Computed values

compound; space group; case; method; remark; result
NiVSbO6; P-31c; -; r²SCAN+U; -; "gap slope with pressure -12.7 meV/GPa; calculated gap slope with log volume 1.85 eV; calculated least direct gap slope with log volume 1.93 eV; log moment slope with log volume 0.02; hydrostatic bulk modulus 146 GPa"
WSSe; Pm; under uniaxial strain of +2.25% in the [001] direction, other dimensions fixed; rev-vdW-DF2; -; "hole mass (harmonic mean over directions) 0.868 m_e; energy relative to the unstrained cell 1.102 meV/atom; uniaxial stress, positive in tension 0.906 GPa"
Ga2O3; Pbcn; -; r²SCAN with spin–orbit coupling; -; "valence spin splitting 0.00 meV; valence spin splitting coefficient α 0.00 eV Å; conduction spin splitting 0.00 meV; conduction spin splitting coefficient α 0.00 eV Å"
Zr-In-Zn compound Zr2InZn6; P6/mmm; -; AM05; -; density of states within about 0.2 eV of the Fermi level 0.496 states/eV per atom
Y-Rh-Zn-Al compound YRh4ZnAl2; P4/mmm; -; r2SCAN meta-GGA; -; "wavelength (dip in reflectance) 670 nm; reflectance (dip in reflectance) 50 %"
zirconium selenide ZrSe5; Cmcm; -0.8% uniaxial strain parallel to [001]; PET-OMAD-S+D3(BJ) (machine-learned potential); -; volume 23 Å³ per atom
CsGaVF6; P312; -; r²SCAN+U; -; "field gradient Vzz (F) 7.75 ×10²¹ V/m²; field gradient's asymmetry (F) 0.68"
Mg-In-Bi compound Mg2In2Bi; P-1; -; r²SCAN+rVV10; -; "mean Bader charge (Mg) 1.37 e; mean Bader charge (In) -0.69 e; mean Bader charge (Bi) -1.35 e"
Ir-Cu compound IrCu3; R-3m; -; r2SCAN meta-GGA; -; "permittivity at 633 nm (ε1) -13; permittivity at 633 nm (ε2) 22"
Cs2AlBS4; Fddd; -; r²SCAN+rVV10; -; "field gradient Vzz (Cs) 9.27 ×10²¹ V/m²; field gradient's asymmetry (Cs) 0.54; quadrupole coupling size (Cs) 0.769 MHz; highest NQR line (Cs) 0.160 MHz; field gradient Vzz (Al) -1.03 ×10²¹ V/m²; field gradient's asymmetry (Al) 0.00"
Al2WO6; P-31m; neutral Al vacancy, 27-atom cell; DFT-LDA; -; "net spin moment of the cell 2.98 μB; largest spin moment on one atom 0.374 μB"
strontium nickel iron oxide Sr3NiFe2O9; P-3m1; -; r²SCAN+U; -; "permittivity at 633 nm (ε1) 2.7; permittivity at 633 nm (ε2) 4.2"
barium strontium oxide Ba3Sr4O7; Immm; (105) surface; r2SCAN meta-GGA; -; surface energy 0.6 J/m²
cesium plutonium tin iodide CsPuSnI6; P312; -; r²SCAN+U; -; site moments (Pu) 4.93 μB
Hg0.3125Mg0.6875Se/Al0.25Ga0.75Sb on CdSe(110); -; -; HSE06 with spin–orbit coupling; this method failed a lab check: barrier for electrons; electron barrier from the first layer into the second 0.702 eV
Er-Ni-In compound Er2Ni2In; P4/mbm; -; r2SCAN meta-GGA; -; "field gradient Vzz (Ni) 6.79 ×10²¹ V/m²; field gradient's asymmetry (Ni) 0.13; quadrupole coupling size (Ni) 26.6 MHz; highest NQR line (Ni) 13.3 MHz; field gradient Vzz (In) 9.86 ×10²¹ V/m²; field gradient's asymmetry (In) 0.00"
BaGaAsO; P63mc; -; r2SCAN meta-GGA; -; "electronic permittivity 7.68; ionic permittivity 5.92; refractive index 2.77; birefringence 0.771; reflectance below the gap 0.221; electronic polarisability 15.2 Å³ per formula unit"
yttrium indium sulfide Y5In3S; P63/mcm; -; r2SCAN meta-GGA; -; formation energy -1.0 eV per atom
Ba6PtAu2S; R3; -; r2SCAN meta-GGA; -; "nearest neighbours (Ba–Pt) 3.16 Å; nearest neighbours (Ba–S) 3.18 Å; nearest neighbours (Ba–Au) 3.27 Å"
lithium copper iron oxide Li3CuFe2O6; C2/m; -; r²SCAN+U; -; "field gradient Vzz (Cu) -1.77 ×10²¹ V/m²; field gradient's asymmetry (Cu) 0.26; quadrupole coupling size (Cu) 9.42 MHz; highest NQR line (Cu) 4.77 MHz; field gradient Vzz (Fe) 1.37 ×10²¹ V/m²; field gradient's asymmetry (Fe) 0.11"
potassium calcium neptunium selenide K2CaNpSe4; P2/m; -; r²SCAN+rVV10; -; electron effective mass 5.60 electron masses
terbium holmium nitride TbHoN2; R-3m; -; r2SCAN meta-GGA; -; "hole mass (in the ab plane) 0.46 m_e; hole mass (along c) 0.47 m_e"
rock-salt LiCl; Fm-3m; -; phonons at Γ and the response to a field (r²SCAN); -; "static permittivity, as AMSET was given it 12.3; polar phonon's effective energy 50 meV"
MnOF2; P21/c; -; r²SCAN+U; -; "shear modulus 19.7 GPa; Young's modulus 49.9 GPa; Poisson ratio 0.27; density 3.44 g/cm³; hydrostatic bulk modulus 33.0 GPa; universal anisotropy index 2.1"